Computed values

NiFe2Mn [#166] was studied in DFT (PBEsol) (remark: doubtful), where its conventional cell volume (hexagonal axes) equals 123.8 Å³, its number of atoms in the cell equals 12 and its volume per atom equals 10.31 Å³. C5Si [P3m1] was studied in DFT (PBEsol), where its volume of the unit cell equals 43.20 Å³ and its number of formula units Z equals 1. Within DFT (r2SCAN), In4ZnSr5 [#123] is found to have a volume of the unit cell (10 atoms) of 326.4 Å³. Hg4SiSe6 [Cc] was studied in r2SCAN+rVV10, where its unit cell volume equals 1156 Å³ and its number of atoms in the cell equals 44.